First-principles data

orthorhombic Li₃Sr₂CuSi₂O₈ (P2₁2₁2, No. 18) was studied in DFT-r2SCAN, where its shear modulus G equals 52 GPa and its elastic modulus equals 132 GPa.